DFT results

According to r2SCAN, Nb3Tl4NaO14 in R-3m has a magnetic moment per atom of 0.00 μ_B/atom.
According to HSE06, HfCrF6 in I4/mmm (ferromagnetically ordered) has a magnetic moment per atom of 0.50 μ_B/atom.
According to r2SCAN+rVV10, NpLiBr5 in C2/c has a magnetic moment per atom of 0.00 μ_B/atom.
At the r2SCAN level, Ti2Mg in Cmcm shows a magnetic moment per atom of 0.00 μ_B/atom.
At the r2SCAN level, MnK5H8 in Cmmm shows a magnetic moment per atom of 0.00 μ_B/atom.
At the r2SCAN level, Y2MnRu5B2 in P4/mbm shows a magnetic moment per atom of 0.23 μ_B/atom.
According to r2SCAN+rVV10, SnGe3Te4 in R-3m has a magnetic moment per atom of 0.00 μ_B/atom.
According to PBEsol, NiSc3Si3 in C2/m has a magnetic moment per atom of 0.00 μ_B/atom.
At the PBEsol level, ZrFe2SrO6 in P4/mmm shows a magnetic moment per atom of 0.41 μ_B/atom.
At the r2SCAN level, antiperovskite SnMn3N in Pm-3m (remark: the magnetic order is undecided) shows a magnetic moment per atom of 0.00 μ_B/atom. As measured, it has a saturation moment per atom of 0.396 μB (perovskite, ferromagnetic, per Mn atom).
At the r2SCAN level, perovskite MoCaO3 shows a magnetic moment per atom of 0.00 μ_B/atom.
At the r2SCAN level, BCN in R-3m shows a magnetic moment per atom of 0.00 μ_B/atom.